Calculated properties

FePd2Ni5 (space group I4/mmm) was studied in HSE06 hybrid DFT, where its total magnetic moment equals 8.15 μB per formula unit.

Within r2SCAN meta-GGA, CdIn (space group Cmcm) is found to have a total magnetic moment of 0.00 μB/formula unit.

VPd3 (space group Fmmm) was studied in HSE03 (remark: another spin order may be lower), where its magnetic moment equals 2.58 μB/formula unit.

Within OFR2, Mn3FeCo4 (space group P4/mmm) is found to have a magnetic moment per formula unit of 16.98 μB.

Within r2SCAN+rVV10, CsSnTeSe2 (space group P-1) is found to have a total magnetic moment of 0.00 μB/formula unit.

Within optB86b-vdW, AsNS2F6 (space group C2/m) is found to have a total spin moment of 0.00 μB/formula unit.

Within r2SCAN+rVV10, Ba3Au2O (space group Cmcm) is found to have a net magnetic moment of 0.00 μB/formula unit.

Within DFT (PBEsol), BaAl2O(BO3)2 (space group R32) is found to have a magnetic moment per formula unit of 0.00 μB.

Within DFT (PBEsol), L12 Ni3Mn (space group Pm-3m) is found to have a magnetic moment of 4.65 μB per formula unit.

Within r2SCAN meta-GGA, D019 Fe3Ge (space group P63/mmc) is found to have a total magnetic moment per formula unit of 7.6 μB.

Within PBEsol+SOC, Pd5Mn (space group Cmmm) is found to have a net magnetic moment of 5.07 μB/formula unit.

KBiTi2O6 (space group Pmm2) was studied in r2SCAN meta-GGA, where its total spin moment per formula unit equals 0.00 μB.

gadolinium orthogallate (GdGaO3) (space group R3c) was studied in HSE06 hybrid DFT (remark: another spin order may be lower), where its net moment equals 7.0 μB/formula unit.

Within vdW-DF-cx, Fe2Co6NiSi3 (space group I4/mmm) (remark: another spin order may be lower) is found to have a net moment of 11.84 μB/formula unit.

tricopper germanide (Cu3Ge) (space group P63cm) was studied in r2SCAN meta-GGA, where its net moment equals 0.00 μB/formula unit.

distrontium germanide (Sr2Ge) (space group Pnma) was studied in HSE06+D3, where its net magnetic moment per f.u. equals 0.00 μB.

Zr4TaB2 (space group Pmmn) was studied in r2SCAN meta-GGA, where its magnetic moment equals 0.00 μB per formula unit.

Within r2SCAN+rVV10, BaCu2O4 (space group Cmmm) is found to have a magnetic moment of 0.00 μB/formula unit.

SnVO3 (space group P4mm) was studied in r2SCAN+rVV10, where its magnetic moment equals 0.00 μB per formula unit.

Within HSE06 hybrid DFT, MnCo2Al (space group Fm-3m) is found to have a total magnetic moment of 7.29 μB per formula unit.

Within PBEsol+SOC, UPdSb2 (space group P4/nmm) is found to have a magnetic moment per formula unit of 0.00 μB.

Ti3GeN (space group Cmcm) was studied in r2SCAN meta-GGA, where its net magnetisation equals 0.00 μB per formula unit.

SrCuMg14O16 (space group Pmmm) was studied in r2SCAN+U, where its net magnetisation equals 0.00 μB per formula unit.

ZrMnAs (space group P-62m) was studied in r2SCAN meta-GGA, where its total magnetic moment equals 0.00 μB per formula unit.

Ca3As2P (space group P-62m) was studied in r2SCAN meta-GGA, where its net magnetisation equals 0.00 μB per formula unit.

Within DFT-LDA, rutile vanadium(IV) oxide (space group P42/mnm) is found to have a total spin moment of 0.98 μB per formula unit.

Within r2SCAN+rVV10, Au3TeBr (space group R3m) is found to have a net moment of 0.00 μB/formula unit.

tetrataenite (NiFe) was studied in MS2, where its magnetic moment equals 3.44 μB per formula unit.

Within r2SCAN+rVV10, lithium hexafluorophosphate (LiPF6) (space group P21/c) is found to have a magnetic moment per formula unit of 0.00 μB.

LiAlVO4 (space group Imma) was studied in PBE+U, where its magnetic moment equals 0.00 μB per formula unit.

Within r2SCAN meta-GGA, Ti6Zn7 (space group R-3m) (remark: other calculations of this phase find no net moment) is found to have a magnetic moment of 3.62 μB per formula unit.

Within r2SCAN meta-GGA, CrNi6Cu (space group P4/mmm) is found to have a total magnetic moment of 0.03 μB per formula unit.